Within r²SCAN, Ti3CoIr2 in Cmmm, No. 65 is found to have a mean net atomic charge of Ti from Bader analysis of 1.47 e, a mean net atomic charge of Co from Bader analysis of -0.87 e and a mean net atomic charge of Ir from Bader analysis of -1.77 e. Within r²SCAN, TiNbCu in P4/nmm, No. 129 is found to have a mean net atomic charge of Ti from Bader analysis of 1.07 e, a mean net atomic charge of Nb from Bader analysis of -0.36 e and a mean net atomic charge of Cu from Bader analysis of -0.71 e. BaGa2O4 in P6322, No. 182 was studied in r²SCAN, where its mean net atomic charge of Ba from Bader analysis equals 1.66 e, its mean net atomic charge of Ga from Bader analysis equals 1.91 e and its mean net atomic charge of O from Bader analysis equals -1.37 e. Within r²SCAN, YFe2C2 in Fddd, No. 70 is found to have a mean net atomic charge of Y from Bader analysis of 1.72 e, a mean net atomic charge of Fe from Bader analysis of 0.46 e and a mean net atomic charge of C from Bader analysis of -1.32 e. FrAg2F7 in C2/c was studied in r²SCAN, where its mean net atomic charge of Fr from Bader analysis equals 0.98 e, its mean net atomic charge of Ag from Bader analysis equals 1.54 e and its mean net atomic charge of F from Bader analysis equals -0.58 e. C16H17N3O4 in P-1, No. 2 was studied in r2SCAN+rVV10, where its mean net atomic charge of C from Bader analysis equals 0.16 e, its mean net atomic charge of H from Bader analysis equals 0.12 e, its mean net atomic charge of O from Bader analysis equals -0.86 e and its mean net atomic charge of N from Bader analysis equals -0.43 e. Within r²SCAN, YCo3Si2 in Imma, No. 74 is found to have a mean net atomic charge of Y from Bader analysis of 1.71 e, a mean net atomic charge of Co from Bader analysis of -0.66 e and a mean net atomic charge of Si from Bader analysis of 0.13 e. CoGaTeO6 in P42nm, No. 102 was studied in r2SCAN+U, where its mean net atomic charge of Co from Bader analysis equals 1.60 e, its mean net atomic charge of Ga from Bader analysis equals 2.07 e, its mean net atomic charge of Te from Bader analysis equals 3.46 e and its mean net atomic charge of O from Bader analysis equals -1.19 e.